Computed values

r²SCAN+D3(BJ) predicts that In<sub>2</sub>Ga<sub>2</sub>TeSe<sub>2</sub>S (Pm, monoclinic) has a unit cell volume of 223.0 Å³ and a number of atoms in the cell of 8. rVV10 gives PbO (P4/nmm) a unit cell volume of 83.14 Å³ and a number of atoms in the cell of 4. revTPSS predicts that TiRuRhSn (F-43m, cubic) has a unit cell volume of 244.6 Å³ and a number of atoms in the cell of 16. r2SCAN predicts that FeTi<sub>2</sub>O<sub>5</sub> (Cmcm, orthorhombic) has a unit cell volume of 367.0 Å³ and a number of atoms in the cell of 32. r2SCAN predicts that NaIr<sub>2</sub>B<sub>2</sub> (I4/mmm, tetragonal) has a unit cell volume (Z = 2) of 156.3 Å³. HSE06 gives SiGe<sub>3</sub>O<sub>8</sub> (P2<sub>1</sub>2<sub>1</sub>2, orthorhombic) a unit cell volume of 371.0 Å³ and a number of formula units Z of 2. LDA gives KTaF<sub>6</sub> (R-3m, rhombohedral) a unit cell volume (hexagonal axes, Z = 3) of 328.1 Å³. LAK predicts that LuScIn<sub>2</sub>N<sub>4</sub> (Cm, monoclinic) has a unit cell volume of 206.0 Å³, a number of formula units Z of 2 and a volume per atom of 12.88 Å³. PBEsol predicts that Li<sub>2</sub>Ga<sub>2</sub>Se<sub>3</sub>Te (C2, monoclinic) has a unit cell volume of 391.1 Å³ and a number of formula units Z of 2. HSEsol predicts that Ba<sub>4</sub>SrH<sub>4</sub>(CN<sub>2</sub>)<sub>3</sub> (R-3m, rhombohedral) has a unit cell volume (hexagonal axes, Z = 3) of 1037 Å³. PBE predicts that TiGe<sub>2</sub>O<sub>6</sub> (C222, orthorhombic) has a unit cell volume of 325.9 Å³, a number of atoms in the cell of 18 and a volume per atom of 18.11 Å³. r2SCAN gives WCo2Zn (P4/mmm) a unit cell volume of 48.49 Å³ and a number of atoms in the cell of 4. HSE06 predicts that Ag<sub>4</sub>Al (Cmmm, orthorhombic) has a unit cell volume (10 atoms) of 187.7 Å³. MACE-MPA-0 (machine-learned potential) predicts that In<sub>4</sub>P<sub>3</sub>Sb (I-42m, tetragonal) has a unit cell volume of 458.4 Å³, a number of formula units Z of 2 and a volume per atom of 28.65 Å³. SevenNet-0 (machine-learned potential) predicts that ZrTiPt<sub>2</sub>Pd<sub>4</sub> (P4/mmm, tetragonal) has a unit cell volume (8 atoms) of 127.8 Å³. r²SCAN-L gives Ti<sub>3</sub>NbAl<sub>2</sub> (P4/mmm, tetragonal) a unit cell volume (Z = 1) of 99.25 Å³.